## AuV (space group P4/mmm)
optPBE-vdW results
remark: not the ground state; doubtful
frequency of the lowest Γ-point optical mode (negative values denote imaginary frequencies): 147.9 cm-1

## GeS4Sr3 (space group Pmn21), holes
r2SCAN with spin–orbit coupling results
S at carrier concentration 1e+18 cm⁻³ and T = 600 K: 603 μV K⁻¹
S at carrier concentration 1e+19 cm⁻³ and T = 600 K: 405 μV K⁻¹
S at carrier concentration 1e+20 cm⁻³ and T = 600 K: 213 μV K⁻¹
S at carrier concentration 1e+21 cm⁻³ and T = 600 K: 67 μV K⁻¹

## half-Heusler IrSbZr
PBEsol results
frequency of the lowest Γ-point optical mode (negative values denote imaginary frequencies): 173.3 cm-1
relative permittivity εr (electronic contribution, averaged over directions): 16.04
long-wavelength refractive index n∞ averaged over polarisation directions: 4.005
extraordinary minus ordinary refractive index: 0.000

## tetragonal Cs2HgO2(001) grown on tetragonal SnF4(001)
r2SCAN+rVV10 results
ideal work of separation (W_sep): 0.38 J/m²
shortest interatomic distance across the interface: 2.90 angstrom
interface dipole (ID): -3.93 eV

## Zr6RuZn (space group I4/mmm)
r2SCAN results
remark: metallic, and in good metals electrons carry most of the heat
Pugh's ratio B/G: 2.39
vl: 4.94 km s⁻¹
transverse sound velocity: 2.56 km s⁻¹
average acoustic velocity: 2.86 km s⁻¹
T_Debye: 312 K
minimal lattice thermal conductivity (k_min): 0.75 W/mK

## CuNbPt5 (space group P4/mmm)
r2SCAN results
unscreened Drude ħω_p: 4.36 eV
lowest of the three principal unscreened plasma energies: 3.80 eV
solar energy absorption of an opaque layer: 41 %
daylight transmission at 10 nm thickness: 10 %
spectral width of the indefinite-permittivity range: 0.00 eV
mean imaginary dielectric constant ε₂ due to interband transitions at wavelengths of 800 to 2500 nm: 30

## P63/mmc Ti2InN(0001) on P-43m Cu3TaTe4(110)
r2SCAN+rVV10 results
remark: this method failed a lab check: work of separation
ideal work of separation (W_sep): 2.35 J/m²

## B2PdPt6Sr3 (space group R-3m)
r2SCAN results
average Bader volume of Sr: 16.9 Å³
average Bader volume of Pd: 20.9 Å³
average Bader volume of Pt: 20.8 Å³
average Bader volume of B: 6.5 Å³

## Ba2Ga4Pd5 (space group Fmmm)
r2SCAN results
occupation n_5p per Ba atom: 5.9
EF-referenced center of mass of the occupied Ba 5p partial DOS: -13.70 eV
occupation n_4d per Pd atom: 9.4
EF-referenced center of mass of the occupied Pd 4d partial DOS: -3.32 eV
occupation n_4s per Ga atom: 1.3
EF-referenced center of mass of the occupied Ga 4s partial DOS: -6.49 eV

## AuNi9Sb2 (space group P4/mmm)
SevenNet-l3i5 (machine-learned potential) results
Voigt–Reuss–Hill shear modulus: 57.22 GPa
Hill-averaged Young's modulus: 154.5 GPa
C11: 229.2 GPa
C12: 135.6 GPa
C13: 145.9 GPa
C33: 230.9 GPa

## AlCr2GaO6 (space group R3), T = 600 K
r2SCAN+U results
κ_lat (a axis): 8.0 W/mK
phonon thermal conductivity along b: 8.0 W/mK
lattice thermal conductivity κl in the c direction: 8.5 W/mK

## AsCrHf (space group P-62m)
r2SCAN with spin–orbit coupling results
MCA constant: -0.74 MJ/m³
anisotropy energy E_ani: -0.23 meV per magnetic atom
spin magnetization: 0.60 T

## FePd9Sb2 (space group P4/mmm)
r2SCAN results
calculated energy gap: 0.00 eV

## BaCs3F9Mg2 (space group P-3m1)
r2SCAN results
energy above the convex hull: 44 meV per atom
cohesive energy (E_coh): 4.55 eV/atom
crystallographic density Dx: 4.81 g/cm³

## Ba4HfO12Ti3 (space group I4mm)
r2SCAN results
Ps: 23.2 μC/cm²
upper-bound estimate of the polarization reversal barrier Eb: 5.2 meV per atom
upper bound to the double-well depth of the polar distortion: 5.2 meV per atom
intrinsic coercive field Ec (upper bound): 4.2 MV/cm
total-energy difference E(nonpolar reference) − E(polar): 5.2 meV per atom

## Ag2B2SeS3 (space group C2)
r2SCAN results
remark: signs depend on the cell's orientation
piezoelectric constant e34: 0.20 C m⁻²
piezoelectric constant e36: 0.16 C m⁻²

## Ca2PtSn3 (space group Cm)
r2SCAN results
orbital-resolved DOS at EF for Ca 3d (eV⁻¹ per Ca atom): 0.33
orbital-resolved DOS at EF for Pt 5d (eV⁻¹ per Pt atom): 0.19
orbital-resolved DOS at EF for Sn 5s (eV⁻¹ per Sn atom): 0.062
orbital-resolved DOS at EF for Sn 5p (eV⁻¹ per Sn atom): 0.40

## CsCmTe4 (space group P4/nbm)
r2SCAN+rVV10 results
occupation n_5p per Cs atom: 6.0
occupied Cs 5p band center relative to the valence band maximum: -9.21 eV
per-atom curium 6d orbital population (occupied states): 2.1
per-atom curium 5f orbital population (occupied states): 7.1
occupied Cm 5f band center relative to the VBM: -3.78 eV
occupation n_5s per Te atom: 1.8

## K4Nb2O7 (space group C2/m), (11-1) face
r2SCAN results
surface formation energy: 0.33 J/m²

## MgPb4Se5 (space group C2/m)
r2SCAN results
cell volume per atom: 27.8 Å3/atom

## Hf4N6Th (space group Cmcm)
r2SCAN results
bulk modulus B0: 238 GPa

## CaPtSb (space group Pnma)
r2SCAN results
remark: metallic, and in good metals electrons carry most of the heat
Pugh's ratio B/G: 2.27
vl: 4.05 km s⁻¹
transverse sound velocity: 2.13 km s⁻¹
average acoustic velocity: 2.38 km s⁻¹
T_Debye: 252 K
minimal lattice thermal conductivity (k_min): 0.58 W/mK

## Ce4O4S3 (space group Pbam), T = 300 K
r2SCAN results
frequency at 50% cumulative lattice thermal conductivity: 48 cm-1
frequency at 90% cumulative lattice thermal conductivity: 128 cm-1

## AlBHfO5 (space group P-1)
r2SCAN results
cell volume per atom: 9.7 Å3/atom